- cubic CdIr2Se4 in #227, temperature: 300: Boltzmann equation in r²SCAN average lattice thermal conductivity at 300 K (r2SCAN) 15.2 W/(m·K), lowest directional κL at 300 K (r2SCAN, phonon BTE) 15.24 W/(m·K), max/min LTC anisotropy at 300 K (DFT-r2SCAN + BTE) 1.00, mean relative spectral width of the phonon modes at 300 K from Boltzmann transport theory at the r²SCAN level 0.45 %, relative coherence contribution to the lattice thermal conductivity at 300 K (BTE, r2SCAN) 1.28 %
- orthorhombic Er2HfSeS4 in #62, temperature: 300: Boltzmann equation in r²SCAN average lattice thermal conductivity at 300 K (r2SCAN) 3.13 W/(m·K), lowest directional κL at 300 K (r2SCAN, phonon BTE) 2.37 W/(m·K), max/min LTC anisotropy at 300 K (DFT-r2SCAN + BTE) 1.49, r2SCAN average phonon linewidth-to-frequency ratio at 300 K 1.8 %, relative coherence contribution to the lattice thermal conductivity at 300 K (BTE, r2SCAN) 7.93 %
- cubic Ra2Sn in #225, temperature: 300: Boltzmann equation in r²SCAN average lattice thermal conductivity at 300 K (r2SCAN) 1.93 W/(m·K), lowest directional κL at 300 K (r2SCAN, phonon BTE) 1.93 W/(m·K), max/min LTC anisotropy at 300 K (DFT-r2SCAN + BTE) 1.00, mean relative spectral width of the phonon modes at 300 K from Boltzmann transport theory at the r²SCAN level 3.19 %, relative coherence contribution to the lattice thermal conductivity at 300 K (BTE, r2SCAN) 2.72 %
- rhombohedral Sc6WO12 in #148, temperature: 300: Boltzmann equation in r²SCAN average lattice thermal conductivity at 300 K (r2SCAN) 6.1 W/(m·K), lowest directional κL at 300 K (r2SCAN, phonon BTE) 5.45 W/(m·K), max/min LTC anisotropy at 300 K (DFT-r2SCAN + BTE) 1.35, mean relative spectral width of the phonon modes at 300 K from Boltzmann transport theory at the r²SCAN level 2.63 %, relative coherence contribution to the lattice thermal conductivity at 300 K (BTE, r2SCAN) 13.45 %